DFT results

At the r2SCAN level, LiMoF4 in I41md shows a net moment of 0.00 μB/formula unit.
At the r2SCAN level, Sr4CuTa3O12 in P21/c shows a total magnetic moment of 0.00 μB/formula unit.
At the r2SCAN level, Mn3As in Cmcm shows a total magnetic moment per formula unit of 0.00 μB.
At the r2SCAN level, ε-tetramanganese nitride shows a total magnetic moment of 14.13 μB/formula unit.
According to r2SCAN+rVV10, AgIn2SbTe2 in I-4m2 has a magnetic moment of 0.00 μB per formula unit.
At the r2SCAN level, TaB4 (tantalum tetraboride) in P63/mmc shows a net magnetic moment per formula unit of 0.00 μB.
According to r2SCAN+rVV10, Cu3VS3 in P63/mmc (remark: the magnetic order is undecided) has a net moment of 0.00 μB per formula unit.
At the r2SCAN+rVV10 level, HfTa2Fe in P4/mmm (remark: another spin order may be lower) shows a net magnetic moment of 0.82 μB/formula unit.